Compound; Space group; Case; Functional; Remark; Result
tetragonal HI2Rb; #140; at the lattice parameters of CsHI2; EV93; -; theoretical minimum vertical band gap 4.119 eV
Cs3YF6; P-1; O substituting for F (site 1 of 3), 1 in 18; LDA; doubtful: it includes the strain energy of another functional's geometry; ΔE_sub 4.35 eV